Compound & Symmetry & Method & E_surf [J m-2] \\
\hline
orthorhombic Cu4MgY(100) surface & Cmmm & DFT (r2SCAN) & 1.3 \\